Within PET-MAD-S 1.6 (machine-learned potential), orthorhombic SiCN2 in Pmn2_1 is found to have a unit cell volume of 71.29 Å³ and a number of atoms in the cell of 8.
KNaH2 in P4/mmm was studied in DFT (PBEsol), where its unit-cell volume equals 73.06 Å³, its number of formula units Z equals 1 and its volume per atom equals 18.27 Å³.
Within r2SCAN meta-GGA, orthorhombic LaRh5As2 in Immm is found to have a cell volume V of 267.7 Å³ and a number of atoms in the cell of 16.
Within HSE06+D3, trigonal Bi2STeBr2 in P3m1 is found to have a cell volume V (6 atoms) of 198.3 Å³.